Computed values

compound; space group; functional; volume [Å³ per atom]
GeAtBr; P3m1; r2SCAN+rVV10; 33
BaCeNiSe4; P21/m; r2SCAN+rVV10; 26
LaBiO2S; P2_1/m; PBEsol; 20
La2GaSi2; C2/m; r²SCAN; 24